1. Sr3In2Ga3 (No. 63): r2SCAN Ga 4p orbital occupancy per atom 2.6, centroid of the occupied Ga 4p PDOS (EF = 0) -1.94 eV
2. Ba5Sb4 (No. 64), interstitial H, under the most favorable growth conditions for the defect: r2SCAN+rVV10 with HSE06 band edges defect formation energy at mid-gap 1.15 eV
3. Mg8B5N10I (No. 74), I on the N site, 16j position, fractional coordinates 0.14, 0.12, 0.1, at the defect's most favourable allowed chemical potentials: r2SCAN with HSE06 band edges (remark: further charges may be stable) energy of formation for net charge +2 with the electron chemical potential at the VBM 0.90 eV, energy of formation for net charge +1 with the electron chemical potential at the VBM 2.20 eV, energy of formation for net charge 0 with the electron chemical potential at the VBM 3.08 eV
4. As47S41.3Se11.7 glass: HSE06 (remark: a learned potential made the glass) theoretical bandgap energy with band tails omitted 2.435 eV
5. NiCu5Zn2 (P4/mmm): r2SCAN closest Cu–Zn contact distance 2.54 Å, closest Ni–Cu contact distance 2.54 Å
6. Ba4AlNbO8 (P21/c): r2SCAN average electron effective mass 1.90 mₑ
7. tetragonal AlGaAs2(100) [zincblende (110)] covered by cubic KMgF3(110), lattice match 2: r2SCAN+rVV10 with HSE06 band edges VBO (KMgF3 − AlGaAs2) -6.98 eV, CBO (KMgF3 − AlGaAs2) 1.07 eV
8. SrB2Se6 (Cmc21): r2SCAN ⟨ε∞⟩ 5.70, ⟨ε_static⟩ 8.8, mean polar optical phonon energy 16 meV, ⟨ħω_ph⟩ 30 meV
9. ordered BaZr0.5Ti0.5O3 (No. 123), (1,1) superlattice: PBEsol average volume per atom 13.6 Å³ per atom
10. erbium (No. 194), dilute limit of Co doping: r2SCAN (remark: it replaces Er; 4f moments left out) solution energy relative to the elemental solute 1.56 eV, solution enthalpy at the solid solubility limit 1.94 eV, misfit volume ΔV -20.4 Å³ per solute atom, solute magnetic moment -1.8 μB
11. FeAlO3 (No. 33): r2SCAN+U and HSE06 high-frequency relative permittivity 4.26, ionic dielectric constant ε_ion 10.1, refractive index (RI) 2.06, optical anisotropy Δn 0.064, R (below Eg) 0.121, electronic polarizability 6.15 Å³ per formula unit
12. Co2NbIn (No. 123): r2SCAN Co 3d partial density of states at the Fermi level per eV per Co atom 0.32, Nb 4d partial density of states at the Fermi level per eV per Nb atom 0.98, In 5s partial density of states at the Fermi level per eV per In atom 0.027, In 5p partial density of states at the Fermi level per eV per In atom 0.11
13. MnCr3(PO4)6 (No. 1): r2SCAN+U second-order elastic constant C44 50.0 GPa, second-order elastic constant C55 48.3 GPa, second-order elastic constant C66 64.9 GPa, second-order elastic constant C14 -1.9 GPa, second-order elastic constant C15 4.2 GPa, second-order elastic constant C16 -1.4 GPa
14. SrO3 (Aea2): MACE-MPA-0 (machine-learned potential) (remark: doubtful: it relaxed to a cell whose proportions differ from the given one's by over 8%) average volume per atom 14.8 Å³ per atom
15. Tm15S22 (No. 12): r2SCAN real part of the relative permittivity at 633 nm 6.5, optical dielectric constant (imaginary part, 633 nm) 0.19
16. Rb2Mn2US6 (C2/m): r2SCAN+rVV10 average Bader charge of Rb 0.82 e, average Bader charge of Mn 1.33 e, average Bader charge of U 2.17 e, average Bader charge of S -1.08 e